Simulation summary

Task: estimate the SCAN result for NaBrO₃ in P2₁3.
Answer: computed VBM–CBM gap 5.12 eV
When it is measured, the optical gap is 4.85 eV (single crystal, fundamental absorption, indirect transitions, optical absorption).

Q: What does HSE give for Mg2VP3N8 in R3?
A: The computed VBM–CBM gap is 3.11 eV.